Computed values

compound	symmetry	theory	theoretical absorption threshold measured from the band-gap energy [eV]	direct-transition absorption onset at α = 10 × 10⁴ cm⁻¹ [eV]	direct contribution to the absorption coefficient at 589 nm [per μm]	η_max of an ideal 0.5 μm thick solar cell (direct transitions only) [%]
In4Ba5Te4S7	Imm2, orthorhombic	r²SCAN+rVV10 shifted to the HSE06 gap	0.37	3.21	0.32	15.0
palladium chromium fluoride PdCrF6	P-1, triclinic	r²SCAN+U shifted to the HSE06 gap	0.04	2.49	0.00	15.5
sodium strontium bismuth selenide NaSrBiSe3	P2_1/m, monoclinic	r²SCAN shifted to the HSE06 gap + spin-orbit coupling	0.16	2.13	9.0	23.9
cesium gold hydride Cs2AuH	Cmcm, orthorhombic	r²SCAN+rVV10 shifted to the HSE06 gap	0.78	1.59	11	11.0